Computed values

1. P6<sub>3</sub>/mmc MnTe(0001)/R-3c Ga<sub>2</sub>O<sub>3</sub>(0001) junction: r2SCAN+rVV10 work of separation per unit area 0.317 J m⁻², shortest film–substrate distance 2.90 angstrom, interface dipole -1.43 eV
2. Cmcm ScGe<sub>2</sub>(010)/Fm-3m Cu(111) junction, fit 3: r2SCAN+rVV10 work of separation per unit area 2.94 J m⁻², shortest film–substrate distance 2.37 angstrom, Φ(film) − Φ(substrate) 0.248 eV
3. C2/m Ta2Te3(20-1) on I-42d AgInS2(101): r2SCAN+rVV10 (remark: this method failed a lab check: work of separation) work of separation per unit area 0.32 J m⁻²
4. Fm-3m Pt(111)/P6<sub>3</sub>/mmc Ti(0001) junction, fit 2: r2SCAN+rVV10 work of separation per unit area 6.44 J m⁻², shortest film–substrate distance 2.40 angstrom, Φ(film) − Φ(substrate) 1.13 eV